DFT results

formula	symmetry	functional	remark	total magnetization [μB per formula unit]
CoNi2Ag3	Cm	DFT (LDA)	another spin order may be lower	2.47